GaZnCu2Si2P3S3 in P31, no. 144 by TASK -> calculated E_g,dir^TASK − E_g,fund^TASK 0.42 eV
Ag2V2C in R-3m, no. 166 by HSE06 -> lowest q = 0 optical phonon frequency ν_opt (minus sign if imaginary) 55.32 cm-1
Al5Mn3 in Cmmm, no. 65, (001) biaxial strain, ε = +1.5% by PBEsol+DMFT -> largest persistent d-electron local moment in the paramagnet 2.394 μB, maximum equal-time d-shell moment 2.844 μB
Sc2YGeC in P4/mmm, no. 123 by r2SCAN -> principal EFG component V_zz at the Ge site 5.08 ×10²¹ V/m², electric field gradient asymmetry η at the germanium nucleus 0.00, Ge quadrupolar coupling constant C_Q (absolute value) 24.1 MHz, frequency of the uppermost Ge NQR line 4.01 MHz, principal EFG component V_zz at the C site 0.20 ×10²¹ V/m², electric field gradient asymmetry η at the carbon nucleus 0.00
Na6CoSe4 in P63mc by r²SCAN and HSE06 -> largest longitudinal piezoelectric stress constant 0.46 C/m2, effective d_33 along the optimum direction 16.0 pC/N, largest shear piezoelectric strain coefficient 18.8 pC/N, unsigned hydrostatic piezo coefficient d_h 4.0 pC/N, highest longitudinal piezoelectric coefficient g 189 mV m/N, highest thickness coupling coefficient k_t² 6.2 %
modified spinel Mg2SiO4 by r2SCAN -> shear elastic modulus 115 GPa, tensile modulus 282 GPa, Poisson's ratio ν 0.23, theoretical density 3.47 g/cm^3, K 171 GPa, A_U 0.14; vs experimental value: shear modulus = 114 GPa (β, 300 K), density = 3.474 g/cm³ (β, 300 K), bulk modulus = 172.6 GPa (wadsleyite (β)); Mg2SiO4 (Pnma): Poisson's ratio = 0.238 (300 K, isotropic average from elastic moduli); Mg2SiO4 (orthorhombic, Pnma): Young's modulus = 201 GPa (293 K, polycrystal average from single-crystal data)
ordered Hf0.2Zr0.8Se2 in P-3m1, no. 164, +2% uniaxial strain parallel to [11-20] by TM -> calculated energy gap 0.42 eV
AlRuSc in I4mm, no. 107, (0 0 1) slab by r2SCAN -> surface energy σ 1.41 J/m²
CdPo in F-43m, no. 216, hole-type charge carriers by r²SCAN + SOC (remark: The undoped crystal's own electrons and holes change the coefficient by 10 μV/K or more up to 10¹⁹ per cm³ at 300 K, up to 10¹⁹ at 600 K and up to 10²⁰ at 900 K, and the second set's often at heavier doping and lower temperature too. Those values, of which some even have their sign reversed, hang on the gap, and on giving electrons and holes the same relaxation time. r2SCAN can close a real gap. HSE06 gives these bands no gap) -> maximum power factor per unit relaxation time (PF/τ) at 300 K 3.9 ×10¹⁰ W/(m K² s), maximum power factor per unit relaxation time (PF/τ) at 600 K 11 ×10¹⁰ W/(m K² s), maximum power factor per unit relaxation time (PF/τ) at 900 K 21 ×10¹⁰ W/(m K² s)
PuCrNa2S4 in P2/m, no. 10 by r2SCAN -> heat of formation -1.52 eV/atom
PtCs2H4 in I4/mmm, no. 139 by HSE06+BSE -> photon energy of the first optically allowed exciton resonance 2.371 eV
Nb8W2Mo in C2/m by r2SCAN -> total magnetic moment per atom 0.00 μ_B/atom
GaTi4N2 in Cmcm, no. 63 by PBEsol+DMFT at 600 K with a fixed double counting, paramagnetic -> DMFT gap in the paramagnetic phase 0.0 eV, mass enhancement m*/m from DFT+DMFT 1.19, γ_DMFT per f.u. 9.9 mJ/(mol K²), largest single-axis instantaneous local moment from dynamical mean-field theory 1.56 μB, maximum persistent local magnetic moment along one axis in the paramagnetic state (DMFT) 0.10 μB
Y5CN4 in I4/m, no. 87 by PBEsol -> mean atomic volume 14.6 Å^3/atom
CoIn2 in Cmc21, at 7.5 GPa by r²SCAN+SOC -> electronic DOS in a window of about ±0.2 eV centered on the Fermi energy 0.478 states/eV per atom
MgNi4O8 in R-3m by r²SCAN+U -> first moment of the normalized magnesium partial phonon density of states 315 cm-1, first moment of the normalized nickel partial phonon density of states 342 cm-1, first moment of the normalized oxygen partial phonon density of states 508 cm-1
Si2N2O in Cmc21, no. 36, Vac_N-B_Si complex by HSE06 (remark: B_Si–v_N can rearrange into a lower defect) -> (0/2-) thermodynamic transition level above the valence band edge 5.33 eV, (0/2-) thermodynamic transition level below the conduction band edge 1.27 eV
LiGeBO4 in I-4, no. 82 by r2SCAN -> energy above the convex hull 0.0 meV per atom, cohesive energy per atom 5.55 eV/atom, theoretical density 3.67 g/cm^3
LiRbSiF6 in P312, no. 149 by r²SCAN + SOC -> spin splitting of the valence band 2 meV, CB spin splitting 0.00 meV
ZrLa3K3S8 in R-3m, no. 166 by r²SCAN+rVV10 shifted to the HSE06 gap -> lowest photon energy with direct absorption coefficient α_dir ≥ 1 μm⁻¹ 3.19 eV, calculated excess of the optical onset over the energy gap 0.22 eV, lowest photon energy with direct absorption coefficient α_dir ≥ 10 μm⁻¹ 3.51 eV, direct optical absorption coefficient α at λ = 589 nm 0.00 per μm, η_max of an ideal 0.5 μm thick solar cell (direct transitions only) 3.0 %
ordered In0.25Ga0.75SeTe in P1, no. 1 by HSE06 -> theoretical density 5.443 g/cm^3, nearest-neighbor distance averaged over all atoms 2.509 Å, a 7.189 Å, cell parameter along the b axis 7.623 Å, lattice parameter c 8.051 Å, mean nearest-neighbour (NN) distance of gallium for a coordination number of 4 2.575 Å
RuLuBa2O6 in Fm-3m, no. 225 by r2SCAN -> heat of formation -2.76 eV/atom
Al2GaTe3 in C2/m, no. 12, 600 K by r²SCAN+rVV10 -> median velocity of phonons carrying heat along the worst-conducting direction 0.67 km s⁻¹, median τ_ph (heat carriers, lowest-κ direction) 19 ps
La6RuAg2 in P21/c by r2SCAN -> electronic DOS at the Fermi energy 0.94 per eV per atom
montebrasite (LiAlPO5H), hole-type charge carriers by r²SCAN + SOC -> absolute Seebeck coefficient S(T = 900 K) at doping level N = 1e+18 cm⁻³ 831 μV K⁻¹, absolute Seebeck coefficient S(T = 900 K) at doping level N = 1e+19 cm⁻³ 633 μV K⁻¹, absolute Seebeck coefficient S(T = 900 K) at doping level N = 1e+20 cm⁻³ 434 μV K⁻¹, absolute Seebeck coefficient S(T = 900 K) at doping level N = 1e+21 cm⁻³ 237 μV K⁻¹
ordered Zn0.25Cd0.75Se0.25Te0.75 in Amm2, no. 38 by PBEsol -> heat of formation -0.42 eV/atom
ScHfNb in P4/nmm by r2SCAN -> ρλ along the worst axis 43.9 ×10⁻¹⁶ Ω m², spin polarisation of the current 4 %
PtMn2Se6 in C2/m, no. 12, 300 K by r²SCAN+rVV10 -> frequency ω at which the normalized cumulative κ_L reaches 50% 51 cm-1, frequency ω at which the normalized cumulative κ_L reaches 90% 103 cm-1
AgCu4Sm in F-43m, no. 216 by r2SCAN -> absorption cross section per unit volume of a small sphere in water from 400 to 700 nm 19 μm²/μm³, absorption cross section per unit volume of a small sphere in water from 700 to 1350 nm 7.4 μm²/μm³
Nb2TiC3 in C2/m, no. 12 by r2SCAN -> principal EFG component V_zz at the Ti site 0.26 ×10²¹ V/m², electric field gradient asymmetry η at the titanium nucleus 0.57, Ti quadrupolar coupling constant C_Q (absolute value) 1.54 MHz, frequency of the uppermost Ti NQR line 0.320 MHz
TaK3Se3S in Cm, no. 8 by PBEsol -> heat of formation -1.10 eV/atom
CaZr0.75Sn0.25O3/SrHfO3 on CaZr0.75Sn0.25O3(001) by a dielectric-dependent hybrid + SOC (remark: this method failed a lab check: barrier for electrons) -> band offset CBM(SrHfO3) − CBM(CaZr0.75Sn0.25O3) -0.117 eV